DFT results

| crystal | space group | method | remark | result |
|---|---|---|---|---|
| LuScAu₂O₆ | P2/m, No. 10 | HISS | - | unit cell volume 131.9 Å³; number of formula units Z 1 |
| KLaZr₂O₆ | Pmm2, No. 25 | SevenNet-l3i5 (machine-learned potential) | - | volume of the unit cell 147.7 Å³; number of formula units Z 1 |
| YAlSe₃ | C2/m, No. 12 | rev-vdW-DF2 | - | unit-cell volume (Z = 4) 536.2 Å³ |
| MgAlPO | P2, No. 3 | r2SCAN+rVV10 | - | unit-cell volume (80 atoms) 1230 Å³ |
| Bi₂Sb₂S₃ | R3̄m, No. 166 | optB86b-vdW | - | unit cell volume (hexagonal axes) 575.2 Å³; number of atoms in the cell 21; volume per atom 27.39 Å³ |
| Ca2Ta2O7 | Fd-3m | hybrid DFT (HSE06) | - | volume of the conventional unit cell (Z = 8) 1138 Å³; volume per atom 12.93 Å³ |
| TbCoGa2Al2 | Cmcm | DFT (PBE) | - | cell volume V (24 atoms) 412.1 Å³ |
| CsB3S5 | P-421m | DFT (PBE) | - | unit cell volume (Z = 2) 424.8 Å³; volume per atom 23.60 Å³ |
| ZnS | P3m1, No. 156 | Stillinger-Weber (force field) | - | cell volume 868.9 Å³; number of atoms in the cell 44 |
| RhPtPd₄ | C2/m, No. 12 | PET-MAD-S 1.6 (machine-learned potential) | - | unit cell volume 356.6 Å³; number of formula units Z 4 |
| B2 RuHf | - | DFT (LDA) | - | cell volume V 32.18 Å³; number of formula units Z 1 |
| CsRbSnI₆ | I4̄m2, No. 119 | DFT (PBEsol) | doubtful: the cell may not be fully relaxed | volume of the conventional unit cell 760.6 Å³; number of atoms in the cell 18 |
| antiperovskite Ce3AlN | Pm-3m | DFT (r2SCAN) | - | conventional cell volume 118.6 Å³; number of formula units Z 1 |
| C15 PuMn₂ | - | DFT (PBE) | - | unit cell volume 372.2 Å³; number of atoms in the cell 24 |
| Be₂Sn₂P₃As | C2, No. 5 | DFT (r2SCAN) | - | volume of the conventional unit cell 327.0 Å³; number of formula units Z 2 |
| TaAl₂ | Fm3̄m, No. 225 | EAM (force field) | - | unit-cell volume (12 atoms) 262.0 Å³ |
| K₂TiTeO₆ | Fm3̄m, No. 225 | DFT (PBEsol) | - | cell volume 478.1 Å³; number of formula units Z 4 |
| MgSnS₃ | Pnma, No. 62 | DFT (PBEsol) | - | volume of the unit cell 405.3 Å³; number of atoms in the cell 20 |
| SiGe | R-3m | optB88-vdW | - | unit cell volume (hexagonal axes) 265.8 Å³; number of formula units Z 6 |
| YLuAl6 | P-6m2 | DFT (PBEsol) | - | unit cell volume (Z = 1) 149.2 Å³; volume per atom 18.65 Å³ |
| B1 BaSe | - | DFT (PBE) | - | volume of the conventional unit cell (Z = 4) 296.9 Å³; volume per atom 37.11 Å³ |
| Pt₄NiAl₄Co | Amm2, No. 38 | DFT (PBEsol) | - | cell volume V 268.6 Å³; number of atoms in the cell 20; volume per atom 13.43 Å³ |
| Ba₂SrO₃ | I4/mmm, No. 139 | r2SCAN+rVV10 | - | cell volume V (12 atoms) 236.8 Å³ |
| Zr₄Nb₂Fe₃Zn₃ | C2/m, No. 12 | SevenNet-0 (machine-learned potential) | - | unit cell volume (Z = 2) 398.8 Å³ |
| V₂InC | P6₃/mmc, No. 194 | DFT (PBEsol) | - | unit-cell volume (8 atoms) 103.6 Å³ |
| Nb₃₆Ga₁₇C₁₈As | P6̄m2, No. 187 | DFT (PBEsol) | - | unit-cell volume 1020 Å³; number of atoms in the cell 72 |
| Si4CGe3 | P-4m2 | GFN1-xTB (tight binding) | - | unit cell volume (Z = 1) 155.5 Å³ |
| Pd₂ZrSn | Fm3̄m, No. 225 | DFT (r2SCAN) | - | conventional cell volume 286.6 Å³; number of formula units Z 4 |
| VH₄O₂Cl₂ | C2/m, No. 12 | LDA+U | not the ground state | cell volume 209.7 Å³; number of atoms in the cell 18 |
| Hg4SeS3 | Cmmm | DFT (PBEsol) | - | unit-cell volume 336.6 Å³; number of atoms in the cell 16; volume per atom 21.04 Å³ |
| Ba₂CaSnSeS₃ | Pm, No. 6 | DFT (PBEsol) | - | unit-cell volume 224.9 Å³; number of atoms in the cell 8; volume per atom 28.11 Å³ |
| Fe | Fm-3m | DFT (r2SCAN) | doubtful | volume of the unit cell 40.42 Å³; number of atoms in the cell 4 |